{"compound": "CoRuPd4Al6", "space_group": "I4/mmm", "method": "r²SCAN+rVV10", "unit-cell volume (Z = 2) [Å³]": 323.4}
{"compound": "Sr4BaTe5", "space_group": "I4/mmm", "method": "DFT-r2SCAN", "volume of the unit cell [Å³]": 781.3, "number of formula units Z": 2}
{"compound": "P2O2Te", "space_group": "P1", "method": "r²SCAN+rVV10", "unit cell volume [Å³]": 1456, "number of formula units Z": 15}
{"compound": "Cs4RbKBi2", "space_group": "P-62m", "method": "MACE-MPA-0 (machine-learned potential)", "unit-cell volume [Å³]": 1360, "number of formula units Z": 3, "volume per atom [Å³]": 56.66}
{"compound": "VNb2Si2C5", "space_group": "P3m1", "method": "PET-OMat-S (machine-learned potential)", "unit cell volume (Z = 1) [Å³]": 123.0, "volume per atom [Å³]": 12.30}
{"compound": "CaCuAs", "space_group": "P63/mmc", "method": "DFT-PBEsol", "volume of the unit cell [Å³]": 115.8, "number of formula units Z": 2, "volume per atom [Å³]": 19.30}
{"compound": "Al2PAs", "space_group": "R-3m", "method": "r²SCAN+D4", "volume of the unit cell (hexagonal axes) [Å³]": 202.6, "number of formula units Z": 3}
{"compound": "Rb5BiCrO3", "space_group": "P2_1/m", "method": "DFT-r2SCAN", "unit cell volume [Å³]": 675.2, "number of atoms in the cell": 20}
{"compound": "Y2Pt6Ge", "space_group": "C2/m", "method": "DFT-r2SCAN", "cell volume (18 atoms) [Å³]": 324.2}
{"compound": "La4BiS7", "space_group": "P-4m2", "method": "HISS", "unit cell volume [Å³]": 287.5, "number of formula units Z": 1}
{"compound": "TcCoNi", "space_group": "Pnma", "method": "DFT-PBEsol", "volume of the unit cell [Å³]": 136.1, "number of formula units Z": 4, "volume per atom [Å³]": 11.34}
{"compound": "InAl3O6", "space_group": "Pca21", "method": "DFT-r2SCAN", "cell volume V [Å³]": 828.0, "number of atoms in the cell": 80}
{"compound": "hafnium mononitride (HfN)", "space_group": "P6_3/mmc", "method": "DFT-PBEsol", "unit cell volume (8 atoms) [Å³]": 92.88}
{"compound": "Hf2VCN2", "space_group": "Immm", "method": "DFT-PBE", "remark": "doubtful", "unit cell volume (12 atoms) [Å³]": 133.1}
{"compound": "CaMgTa2O6", "space_group": "R3", "method": "DFT-r2SCAN", "unit cell volume (hexagonal axes, Z = 3) [Å³]": 354.9}
{"compound": "Sc6AuSb2", "space_group": "P-62m", "method": "DFT-r2SCAN", "cell volume [Å³]": 207.0, "number of atoms in the cell": 9, "volume per atom [Å³]": 23.00}
{"compound": "Mo2RuCu", "space_group": "P4mm", "method": "DFT-r2SCAN", "unit-cell volume (Z = 1) [Å³]": 56.78, "volume per atom [Å³]": 14.20}
{"compound": "CaCd2ZnPo4", "space_group": "I-42m", "method": "r²SCAN+rVV10", "cell volume V (Z = 2) [Å³]": 607.5}
{"compound": "NbZr3C2N2", "space_group": "Cmmm", "method": "PET-OMAD-S (machine-learned potential)", "cell volume [Å³]": 189.0, "number of atoms in the cell": 16, "volume per atom [Å³]": 11.81}
{"compound": "Ba2CuTe3", "space_group": "P-6", "method": "PBE+D3(BJ)", "cell volume (6 atoms) [Å³]": 284.9}
{"compound": "W2IrNiCu2Al2", "space_group": "P-4m2", "method": "DFT-r2SCAN", "volume of the conventional unit cell [Å³]": 107.9, "number of atoms in the cell": 8}
{"compound": "MgY2Se4 spinel", "method": "AM05", "unit cell volume (56 atoms) [Å³]": 1549}
{"compound": "CdHg2Te3", "space_group": "C222", "method": "MACE-MPA-0 (machine-learned potential)", "volume of the conventional unit cell [Å³]": 886.3, "number of formula units Z": 4}
{"compound": "ZnCdTe2", "space_group": "I-42d", "method": "DFT-PBEsol", "volume of the unit cell [Å³]": 495.6, "number of formula units Z": 4}